DFT results

[HSE06 hybrid DFT] CaAl2Te4 (space group #125), antisite aluminum on the tellurium sublattice (Al_Te) (remark: further charges may be stable): (-/2-) level relative to the valence band maximum = 1.92 eV, (-/2-) level's depth below the conduction band minimum = 0.06 eV
[HSE06 hybrid DFT] SrPTe3 (space group #14), sulfur substituting for phosphorus (S_P): (+/-) level relative to the valence band maximum = 1.23 eV, (+/-) level's depth below the conduction band minimum = 0.62 eV, (-/2-) level relative to the valence band maximum = 1.70 eV, (-/2-) level's depth below the conduction band minimum = 0.15 eV, (2-/3-) level relative to the valence band maximum = 1.71 eV, (2-/3-) level's depth below the conduction band minimum = 0.14 eV
[HSE06 hybrid DFT] Al2TeSe2 (space group I41md), Te on Al's site: (-/3-) level relative to the valence band maximum = 2.03 eV, (-/3-) level's depth below the conduction band minimum = 1.26 eV
[r2SCAN with HSE06 band edges] Bi3Al5O12 (space group Ia-3d), interstitial Bi: (-/3-) level relative to the valence band maximum = 3.18 eV, (-/3-) level's depth below the conduction band minimum = 1.19 eV
[r2SCAN with HSE06 band edges] BaCuScS3 (space group #63), magnesium substituting for copper (Mg_Cu): (+/0) level relative to the valence band maximum = 1.74 eV, (+/0) level's depth below the conduction band minimum = 0.03 eV
[DD-RSH-CAM] WSeS (tungsten sulfoselenide) (space group #164), sulfur vacancy (V_S): (0/-) level relative to the valence band maximum = 1.25 eV, (0/-) level's depth below the conduction band minimum = 0.15 eV
[r2SCAN+rVV10 with HSE06 band edges] LiTlS (space group P4/nmm), Tl on Li's site: (2+/0) level relative to the valence band maximum = 1.07 eV, (2+/0) level's depth below the conduction band minimum = 0.44 eV
[r2SCAN meta-GGA] β-gallium(III) oxide (space group #12), complex formed by indium substituting for gallium and carbon substituting for oxygen (In_Ga–C_O): (0/-) level relative to the valence band maximum = 2.66 eV, (-/2-) level relative to the valence band maximum = 3.05 eV